Compound  Symmetry  System  Functional  Remark  Mean electron mass [electron masses]
CaC2  No. 139  (110) in-plane biaxial strain of -1.2%  PBEsol  doubtful  0.42
SmBiNi2O6  R3  -  r2SCAN+U  -  0.54
C38H34N6O2  P-1  -  r2SCAN+rVV10  -  2.80
Cs2HgBr3Cl  No. 71  -  r2SCAN+rVV10  -  0.56
PbRuO3  No. 11  under 2 GPa pressure  rVV10  doubtful  3.10
KPtAgH6  No. 149  -  r²SCAN  -  0.81
TmTaO4  P2/c  -  r²SCAN  -  2.10
La2S2BrI  No. 25  -  r2SCAN+D4  doubtful  2.43
NaBa4B10O18BrF2  P21/c  -  r²SCAN  -  0.84
Be2Zn3SSe4  No. 160  -  r²SCAN  -  0.18
RbKTe5  No. 8  -  r²SCAN  -  0.20
CuAlTeSe  I212121  -  r²SCAN  -  0.19
Bi2Ge2S5  P-3m1  -  r2SCAN+rVV10  -  0.27
CoTiTeO6  P-31c  -  r2SCAN+U  -  1.20
Cs3HIBr  No. 11  -  r2SCAN+rVV10  -  0.69
KAgY2F8  No. 47  -  r²SCAN  -  0.76